Calculated properties

We ran DFT-HSE06 on W<sub>3</sub>Sn [No. 223] and found that its formation energy is 0.40 eV/atom. When BaHo2NiO5 [Immm] (temperature: 300) is calculated with DFT-r2SCAN (remark: without scattering by spins), the lattice thermal conductivity in its best direction at 300 K by the Boltzmann equation in r2SCAN is 4.33 W/(m K), the mean lattice thermal conductivity with one isotope of each element at 300 K by the Boltzmann equation in r2SCAN is 3.64 W/(m K), the lattice thermal conductivity along a at 300 K by the Boltzmann equation in r2SCAN is 4.33 W/(m K), the lattice thermal conductivity along b at 300 K by the Boltzmann equation in r2SCAN is 3.68 W/(m K) and the lattice thermal conductivity along c at 300 K by the Boltzmann equation in r2SCAN is 2.88 W/(m K). We ran a dielectric-dependent hybrid+SOC on β-Al<sub>1.25</sub>In<sub>0.25</sub>Ga<sub>0.5</sub>O<sub>3</sub>/β-(Al<sub>x</sub>Ga<sub>1−x</sub>)<sub>2</sub>O<sub>3</sub> (x = 0.25), (010) orientation, at the in-plane lattice constant of β-Ga<sub>2</sub>O<sub>3</sub> (remark: this method failed a lab check: barrier for holes) and found that its hole barrier from the first layer into the second is -0.200 eV. When MgRh<sub>3</sub>Ir<sub>2</sub> [No. 12] is calculated with DFT-r2SCAN, the resistivity times mean free path along worst axis is 16.4 ×10⁻¹⁶ Ω m². When FeNi<sub>2</sub>Ag [No. 123] (cell parameters taken from FePd<sub>2</sub>Ag) is calculated with PBEsol+DMFT, the largest lasting moment of a d shell in the paramagnet is 2.592 μB and the largest instantaneous moment of a d shell is 2.794 μB. We ran r2SCAN+rVV10 on Ba6Hf5S16 [I4/mmm] and found that its nearest neighbours (Hf–S) is 2.47 Å and its nearest neighbours (Ba–S) is 3.10 Å. We ran r2SCAN+rVV10 on Ca<sub>3</sub>Bi<sub>5</sub> [No. 119] and found that its shear modulus is 9.3 GPa, its Young's modulus is 26.0 GPa, its Poisson ratio is 0.40, its density is 7.95 g/cm³, its hydrostatic bulk modulus is 42.8 GPa and its universal anisotropy index is 2.0. We ran r2SCAN+rVV10 on a dilute Al solute in InBi [No. 129] (remark: it replaces In) and found that its heat of solution at saturation is 0.36 eV and its change of volume is -2.9 Å³ per solute atom. When C<sub>2</sub>H<sub>8</sub>N<sub>2</sub> [No. 14] (under an applied pressure of 4 GPa) is calculated with HSE06+D3, the calculated band gap is 6.24 eV. When ZrCrAl6 [P4/mmm] is calculated with DFT-r2SCAN, the elastic constant (C11) is 194 GPa, the elastic constant (C12) is 74.4 GPa, the elastic constant (C13) is 47.9 GPa, the elastic constant (C33) is 219 GPa, the elastic constant (C44) is 97.1 GPa and the elastic constant (C66) is 121 GPa. When MnZrCl<sub>6</sub> [No. 148] is calculated with r2SCAN+SOC, the magnetic anisotropy constant is -0.049 MJ/m³ and the magnetic anisotropy energy is -0.058 meV per magnetic atom. We ran r2SCAN+U+rVV10 on TiCl<sub>3</sub> [No. 12] and found that its shear modulus is 9.8 GPa, its Young's modulus is 24.6 GPa, its Poisson ratio is 0.26, its density is 2.64 g/cm³, its hydrostatic bulk modulus is 15.6 GPa and its universal anisotropy index is 3.6. In experiments on TiCl3 (hexagonal), the density is 2.64 g/cm³ (298 K). We ran r2SCAN+U on FrCeCl<sub>5</sub> [No. 71] and found that its energy above hull is 41 meV/atom and its density is 3.65 g/cm³. We ran r2SCAN+SOC on holes in MnAlSi [No. 62] (remark: The undoped crystal's own electrons and holes change the coefficient by 10 μV/K or more up to 10¹⁸ per cm³ at 600 K and up to 10¹⁹ at 900 K, and the second set's often at heavier doping and lower temperature too. Those values, of which some even have their sign reversed, hang on the gap, and on giving electrons and holes the same relaxation time) and found that its Seebeck coefficient at 900 K (doping 1e+18 per cm³) is -41 μV/K, its Seebeck coefficient at 900 K (doping 1e+19 per cm³) is 312 μV/K, its Seebeck coefficient at 900 K (doping 1e+20 per cm³) is 380 μV/K and its Seebeck coefficient at 900 K (doping 1e+21 per cm³) is 203 μV/K. When SrMnAl<sub>11</sub> [No. 12] is calculated with DFT-r2SCAN, the field gradient Vzz (Sr) is -2.31 ×10²¹ V/m², the field gradient's asymmetry (Sr) is 0.20, the quadrupole coupling size (Sr) is 17.1 MHz, the highest NQR line (Sr) is 2.83 MHz, the field gradient Vzz (Mn) is 1.50 ×10²¹ V/m² and the field gradient's asymmetry (Mn) is 0.02. When Zr3Nb [Cmcm] is calculated with DFT-r2SCAN, the volume is 22.0 Å³/atom.